NaMn2Mo2O10H3 (C2/m) | HSE | computed band gap 3.49 eV
InGa3Sb3As (P63mc) | r2SCAN+rVV10 | bulk modulus 56 GPa
tetragonal strontium titanium oxide, chlorine–vacancy pair moving on the oxygen sublattice, 3+ charge state | RPA+ on HSE06's orbitals (remark: The guest and the vacancy have formal charges of one sign, so they may repel, and be kept together only by the definition; this method missed its lab check) | migration barrier (in all three dimensions) 0.61 eV
Pd4Co3 (No. 12) | r²SCAN | plasma frequency 5.29 eV | rms Fermi velocity 4.61 ×10⁵ m/s | resistivity times mean free path 10.7 ×10⁻¹⁶ Ω m² | lowest plasma frequency 4.99 eV | highest plasma frequency 5.79 eV | resistivity times mean free path along best axis 9.10 ×10⁻¹⁶ Ω m²
IrNiCrMo (No. 47) | r²SCAN | states at Fermi level with spin-orbit coupling 0.51 per eV per atom
Ga5AuTe8 (No. 5) | r2SCAN + SOC (remark: The undoped crystal's own electrons and holes change the coefficient by 10 μV/K or more up to 10¹⁸ per cm³ at 300 K, up to 10¹⁹ at 600 K and up to 10²⁰ at 900 K, and the second set's often at heavier doping and lower temperature too. Those values, of which some even have their sign reversed, hang on the gap, and on giving electrons and holes the same relaxation time. r2SCAN usually makes a gap too narrow. HSE06 gives these bands a gap of 0.44 eV) | undoped Seebeck coefficient with scattering by density of states (300 K) -191 μV/K | undoped Seebeck coefficient with scattering by density of states (600 K) -136 μV/K | undoped Seebeck coefficient with scattering by density of states (900 K) -118 μV/K
RbBeI3 (C2/m), (001) surface, 6.0 Å film | GGA-PBEsol | computed band gap 4.10 eV
Zn3CrTi4 (No. 123) | r²SCAN | states at the Fermi level 0.51 per eV per atom
C12H12S4 (No. 14), at 4 gigapascals | DFT-LDA | hole mass (harmonic mean over directions) 0.562 m_e
Mg2RhO2(BO3) (Pbam) | r²SCAN | hole mass (along c) 2.3 m_e | hole mass (along a) 5.4 m_e | hole mass (along b) 14 m_e
CuBSe2 (No. 33), selenium-site bromine, site at 0.06 0.6 0.66, multiplicity 4, Wyckoff letter a | r2SCAN with HSE06 band edges | emission width at 300 K (hole capture at charge 0) 0.22 eV
WCs3O3F3 (No. 146) | r²SCAN | volume 21.6 Å³ per atom
Co7Ni3 (No. 12), same cell size and shape as Ni3Cu7 | GGA-PBEsol | density of states within about 0.2 eV of the Fermi level 1.127 states/eV per atom | spin polarisation near the Fermi level -73.03 % | largest spin moment on one atom 1.708 μB
BiAg3Te3 (No. 148) | r2SCAN+rVV10 | energy above hull 35 meV/atom | cohesive energy 2.91 eV/atom | density 7.80 g/cm³ | formation energy with spin-orbit coupling -0.082 eV/atom
MnNi3Mg3O8 (No. 166) | r2SCAN+U | net moment 0.20 μB per atom
Pt3NbS8 (No. 164), +2.4% (0001) biaxial strain | v2-sregTM | density of states within about 0.4 eV of the Fermi level 0.230 states/eV per atom
PaRbH2Cl8 (No. 2) | r2SCAN+rVV10 shifted to the HSE06 gap | refractive index at 589 nm (at 16° from b) 1.75 | refractive index at 589 nm (at 36° from c) 1.78 | refractive index at 589 nm (at 35° from a) 1.82
Mn2Sn(PO4)3 (R-3c) | HSE | computed gap of one spin 4.46 eV
KBeP3O9 (P212121) | r²SCAN | elastic constant (C44) 29.1 GPa | elastic constant (C55) 32.3 GPa | elastic constant (C66) 38.7 GPa
Ga3Tb (No. 194) | r²SCAN | phonon energy below which half of the resistivity at 77 K lies 14 meV
Al5GaRh6(001) slab (No. 65), top layer a half-occupied layer of GaAl2, then 3 Rh | r²SCAN | surface energy 2.26 J/m²
CaTe(100) deposited on As2Se3(010) | r2SCAN+rVV10 | work of separation 0.30 J/m² | shortest distance across 3.25 Å | interface dipole -0.12 eV
YSbS3 (No. 11), yttrium-site magnesium, optimal growth conditions for forming the defect | r2SCAN+rVV10 with HSE06 band edges | formation energy with Fermi level in mid gap 0.44 eV
Cu6MnTaSe8 (F-43m) | r²SCAN | rms displacement along one axis at 0 K (Cu) 0.051 Å | rms displacement along one axis at 0 K (Mn) 0.044 Å | rms displacement along one axis at 0 K (Ta) 0.031 Å | rms displacement along one axis at 0 K (Se) 0.043 Å